| Formula | Symmetry | Case | Functional | Remark | Static dielectric constant | measured |
|---|---|---|---|---|---|---|
| Ag2K2Rb2AsP | Pm | - | GGA-PBEsol | doubtful | 11.8 | - |
| CsSrN9 | C2/c | - | r²SCAN | - | 7.1 | - |
| Sn3Zn2O8 | C2/m | - | r²SCAN | - | 9.8 | - |
| Cr2GaNaO8 | C2/m | - | r²SCAN | - | 8.0 | - |
| Li2GeO3 | Cmc2_1 | - | DFT-LDA | - | 6.6 | static permittivity 9.5 (single crystal, SAW substrate) |
| TlCdN3O6 | R3 | - | r²SCAN | - | 10.7 | - |
| WMgO4 | P2/c | - | r²SCAN | - | 10.5 | static permittivity 18 (298 K, eps22 component, 5-500 kHz) |
| Ba(OH)2·H2O | Pmc2_1 | - | r2SCAN and r2SCAN+rVV10 | - | 7.9 | - |
| Mg3BN3 | P6_3/m | - | r²SCAN | - | 12.0 | - |
| UH4C8O6 | P-1 | - | r2SCAN and r2SCAN+rVV10 | - | 5.1 | - |
| La2TeSeO6F2 | P1 | - | GGA-PBEsol | - | 9.3 | - |
| CuLa3GeS7 | P6_3 | - | r²SCAN | - | 15.2 | - |
| SnGeVO6 | P4_2nm | - | r2SCAN+U and HSE06 | - | 27.8 | - |
| Sr4AsSbBr2 | P2/m | - | r²SCAN | - | 13.1 | - |
| Sn4TeS3 | Pm | - | r2SCAN and r2SCAN+rVV10 | - | 32.7 | - |
| Ba4PoTe3 | Pm-3m | - | r²SCAN | - | 11.7 | - |
| scheelite-type VScO4 | - | - | r²SCAN | - | 21.8 | - |
| Sr5AsP7 | Cm | - | GGA-PBEsol | doubtful | 18.8 | - |
| SnTiSr4O8 | C2/m | - | r²SCAN | - | 24.6 | - |
| Bi12SnO20 | I23 | - | r²SCAN | - | 39.4 | - |
| skutterudite Ir2Sn3Te3 | R-3 | - | r2SCAN and r2SCAN+rVV10 | - | 22.2 | - |
| Al5As3Sb2 | I-4m2 | - | GGA-PBEsol | doubtful | 12.5 | - |
| GaB4As3PSb | P1 | -1.6% uniaxial strain along [100] | r²SCAN | - | 10.9 | - |
| Cs3BiSe3 | P213 | - | r2SCAN and r2SCAN+rVV10 | - | 7.7 | - |
| ZnMgGe2O6 | C2/c | - | r²SCAN | - | 9.5 | - |
| Ga2Cu2SeS3 | C2 | - | GGA-PBEsol | doubtful | 11.9 | - |
| CrSc3O6 | R-3 | - | r2SCAN+U and HSE06 | - | 13.0 | - |
| Mo2Nd2O7 | I4_1/a | - | r2SCAN+U and HSE06 | - | 26.1 | - |
| Ta4FeCoO12 | Cmmm | - | r2SCAN+U and PBEsol+U | - | 32.5 | - |
| AlScCa2Se5 | Cmc2_1 | - | r²SCAN | - | 17.2 | - |
| VCuO3F | P-1 | - | r2SCAN and HSE06 | - | 21.1 | - |
| AlYLa2O6 | R-3 | - | GGA-PBEsol | - | 29.7 | - |